Task: estimate the r2SCAN+rVV10 result for CoTa2Se6 in P-1, no. 2.
Answer: shear modulus G 20.9 GPa, Young modulus 53.4 GPa, Poisson's ratio σ 0.28, density ρ 7.52 g/cm3, modulus of hydrostatic compression 30.6 GPa and universal anisotropy index A^U 5.6

Task: estimate the r2SCAN result for TiRh5Zn4 in P4/mmm, no. 123.
Answer: shear modulus G 83.5 GPa, Young modulus 220 GPa, Poisson's ratio σ 0.32, density ρ 10.1 g/cm3, modulus of hydrostatic compression 199 GPa and universal anisotropy index A^U 0.35

Q: What does r2SCAN+rVV10 give for CsYHgSe3 in Cmcm, no. 63?
A: The shear modulus G is 18.1 GPa, the Young modulus is 44.7 GPa, the Poisson's ratio σ is 0.24, the density ρ is 5.91 g/cm3, the modulus of hydrostatic compression is 26.8 GPa and the universal anisotropy index A^U is 0.77.
As measured, CsYHgSe3 (Cmcm) has a density of 5.954 g/cm³ (orthorhombic, calculated from X-ray cell).

Q: What does r2SCAN+U give for NiAu2GaO6 in C2/c?
A: The shear modulus G is 66.5 GPa, the Young modulus is 175 GPa, the Poisson's ratio σ is 0.32, the density ρ is 9.12 g/cm3, the modulus of hydrostatic compression is 144 GPa and the universal anisotropy index A^U is 2.8.

Q: What does r2SCAN give for Na6Be8O11 in P-1?
A: The shear modulus G is 38.8 GPa, the Young modulus is 99.1 GPa, the Poisson's ratio σ is 0.28, the density ρ is 2.50 g/cm3, the modulus of hydrostatic compression is 68.5 GPa and the universal anisotropy index A^U is 3.1.

Task: estimate the r2SCAN result for ZrTiMoIr in F-43m.
Answer: shear modulus G 84.4 GPa, Young modulus 222 GPa, Poisson's ratio σ 0.32, density ρ 10.8 g/cm3, modulus of hydrostatic compression 201 GPa and universal anisotropy index A^U 0.33

Task: estimate the r2SCAN result for AgPt2S4 in P2/m.
Answer: shear modulus G 32.2 GPa, Young modulus 86.4 GPa, Poisson's ratio σ 0.34, density ρ 7.63 g/cm3, modulus of hydrostatic compression 91.4 GPa and universal anisotropy index A^U 0.42

Q: What does r2SCAN give for yttrium fluoride in P-3c1, no. 165?
A: The shear modulus G is 59 GPa and the Young modulus is 154 GPa.

Q: What does r2SCAN give for La3PdZn3 in Imm2, no. 44?
A: The shear modulus G is 9.3 GPa, the Young modulus is 26.2 GPa, the Poisson's ratio σ is 0.41, the density ρ is 6.77 g/cm3, the modulus of hydrostatic compression is 44.5 GPa and the universal anisotropy index A^U is 6.0.

Q: What does r2SCAN+rVV10 give for LiPd2Ag3 in P4/mmm, no. 123?
A: The shear modulus G is 27 GPa and the Young modulus is 75 GPa.

Q: What does r2SCAN+rVV10 give for PtO2N2 in R-3m, no. 166?
A: The shear modulus G is 22.5 GPa, the Young modulus is 58.1 GPa, the Poisson's ratio σ is 0.29, the density ρ is 6.33 g/cm3, the modulus of hydrostatic compression is 24.4 GPa and the universal anisotropy index A^U is 56.

Q: What does r2SCAN give for TlCaP3O9 in P-6c2, no. 188?
A: The shear modulus G is 19.5 GPa, the Young modulus is 51.8 GPa, the Poisson's ratio σ is 0.33, the density ρ is 3.69 g/cm3, the modulus of hydrostatic compression is 50.6 GPa and the universal anisotropy index A^U is 0.03.

Task: estimate the r2SCAN result for La9Co2Sn3 in P-3m1.
Answer: shear modulus G 23.3 GPa, Young modulus 59.1 GPa, Poisson's ratio σ 0.27, density ρ 6.70 g/cm3, modulus of hydrostatic compression 42.0 GPa and universal anisotropy index A^U 0.72

Q: What does r2SCAN+U give for ZnNiVO4 in C2221?
A: The shear modulus G is 66.6 GPa, the Young modulus is 178 GPa, the Poisson's ratio σ is 0.34, the density ρ is 5.47 g/cm3, the modulus of hydrostatic compression is 185 GPa and the universal anisotropy index A^U is 0.48.

Q: What does r2SCAN+rVV10 give for AlS in R-3m?
A: The shear modulus G is 21.0 GPa, the Young modulus is 52.5 GPa, the Poisson's ratio σ is 0.25, the density ρ is 2.24 g/cm3, the modulus of hydrostatic compression is 28.6 GPa and the universal anisotropy index A^U is 3.4.

Task: estimate the r2SCAN result for Ca2NiCu2 in Immm, no. 71.
Answer: shear modulus G 25.2 GPa, Young modulus 66.5 GPa, Poisson's ratio σ 0.32, density ρ 4.62 g/cm3, modulus of hydrostatic compression 59.9 GPa and universal anisotropy index A^U 1.1

Task: estimate the r2SCAN result for SrVSeO6 in P-31c, no. 163.
Answer: shear modulus G 50.5 GPa, Young modulus 132 GPa, Poisson's ratio σ 0.31, density ρ 4.52 g/cm3, modulus of hydrostatic compression 102 GPa and universal anisotropy index A^U 1.7

Q: What does r2SCAN give for Ti5TaCo4 in P4/mmm, no. 123?
A: The shear modulus G is 78.6 GPa, the Young modulus is 202 GPa, the Poisson's ratio σ is 0.29, the density ρ is 7.68 g/cm3, the modulus of hydrostatic compression is 158 GPa and the universal anisotropy index A^U is 0.26.

Q: What does r2SCAN+U give for Ba4Ni4CrO3(PO4)(P2O7)3 in P1, no. 1?
A: The shear modulus G is 34 GPa and the Young modulus is 86 GPa.

Task: estimate the r2SCAN result for V12IrSi3 in Pmmm, no. 47.
Answer: shear modulus G 105 GPa, Young modulus 271 GPa, Poisson's ratio σ 0.29, density ρ 7.11 g/cm3, modulus of hydrostatic compression 218 GPa and universal anisotropy index A^U 0.03

Q: What does r2SCAN+U give for TlMnF4·H2O in C2/c, no. 15?
A: The shear modulus G is 11.2 GPa, the Young modulus is 29.8 GPa, the Poisson's ratio σ is 0.32, the density ρ is 5.16 g/cm3, the modulus of hydrostatic compression is 25.7 GPa and the universal anisotropy index A^U is 2.3.

Task: estimate the r2SCAN result for Ba2NiWO6 in Fm-3m.
Answer: shear modulus G 76 GPa and Young modulus 195 GPa

Q: What does r2SCAN give for Y2Ni3AuSi4 in P-4m2?
A: The shear modulus G is 73.0 GPa, the Young modulus is 188 GPa, the Poisson's ratio σ is 0.29, the density ρ is 7.12 g/cm3, the modulus of hydrostatic compression is 146 GPa and the universal anisotropy index A^U is 0.28.

Q: What does r2SCAN give for Nb6MoRu in I4/mmm, no. 139?
A: The shear modulus G is 80.3 GPa, the Young modulus is 213 GPa, the Poisson's ratio σ is 0.33, the density ρ is 9.18 g/cm3, the modulus of hydrostatic compression is 206 GPa and the universal anisotropy index A^U is 0.22.